Calculated properties

Crystal	Symmetry	Theory	Total magnetic moment [μB/formula unit]
trigonal Ba3ScRu2O9	P-3m1	DFT-r2SCAN	0.00